Computed values

[PBEsol] Sc-Fe-Al compound ScFe4Al8 in I4/mmm, No. 139: Drude plasma energy ħω_p in the majority-spin channel = 2.6 eV, density of states at the Fermi energy in the majority spin channel = 0.20 per eV per atom, λ_ep for majority-spin carriers = 0.21, majority-spin transport electron-phonon coupling constant = 0.22, ω_p for minority-spin electrons = 2.2 eV, minority-spin electronic density of states N_↓(E_F) = 0.32 per eV per atom
[PBEsol+SOC] thorium monoarsenide in Fm-3m, No. 225: plasma frequency = 5.3 eV, square root of the mean-square Fermi velocity = 0.63 ×10⁶ m/s, D(E_F) including both spins = 0.71 per eV per atom, electron–phonon mass-enhancement parameter λ = 0.31, electron-phonon coupling parameter for transport = 0.37, median phonon energy weighted by α_tr²F(ω)/ω = 12 meV
[r2SCAN] Pd4Au3In in I4/mmm: a-axis plasma energy = 4.4 eV, Drude plasma energy ħω_p in the c direction = 4.7 eV
[r2SCAN] holmium palladium germanide HoPd2Ge2 in I4/mmm, No. 139: plasma frequency = 5.5 eV, square root of the mean-square Fermi velocity = 0.69 ×10⁶ m/s, D(E_F) including both spins = 0.44 per eV per atom, electron–phonon mass-enhancement parameter λ = 0.55, electron-phonon coupling parameter for transport = 0.57, median phonon energy weighted by α_tr²F(ω)/ω = 9.3 meV